Calculated properties

formula  symmetry  functional  result
AgCdFeF6  P321  PBE+U  cell volume V (27 atoms) 408.8 Å³
SrCaO4  C2  r2SCAN+D3(BJ)-ATM  cell volume V 164.5 Å³; number of formula units Z 2